| crystal | space group | theory | r.m.s. band velocity at the Fermi level [×10⁶ m/s] | logarithmic moment ωln of the Eliashberg function [meV] | root-mean-square phonon energy ħω_2 weighted by electron–phonon coupling [meV] | Eliashberg function moment 2∫ω α²F(ω) dω [meV²] | phonon energy at which the cumulative electron-phonon coupling λ(ω) reaches half its total [meV] | energy of the highest-frequency phonon mode [meV] |
|---|---|---|---|---|---|---|---|---|
| orthorhombic Sr3Al2Sn2 | Immm, No. 71 | r²SCAN | 0.47 | 14 | 16 | 95 | 13 | 49 |
| Sm2Pd2Pb | P4/mbm | r²SCAN | 0.54 | 8.7 | 10 | 41 | 8.9 | 20 |